Computed values

Calculations on Ge on Zr's site next to Ti on Zr's site in monoclinic ZrO2 in P21/c with r²SCAN yield a lowest calculated energy vs. the NN pair (charge 0, separation 4.56 Å) of 0.16 eV.